Calculated properties

Q: What does r2SCAN with HSE06 band edges give for S at the O position (SO) in BaO$_{2}$ (No. 15) (in equilibrium with the host's decomposition products) (remark: further charges may be stable)?
A: The defect formation energy at the valence band maximum (q = +1) is 5.95 eV and the defect formation energy at the valence band maximum (q = 0) is 7.38 eV.

Task: estimate the r2SCAN with HSE06 band edges result for interstitial F in BaZrF6 (Cmme) (in the growth that favours it most).
Answer: defect formation energy at the valence band maximum (q = +1) 0.45 eV, defect formation energy at the valence band maximum (q = 0) 1.66 eV and defect formation energy at the valence band maximum (q = -1) 4.08 eV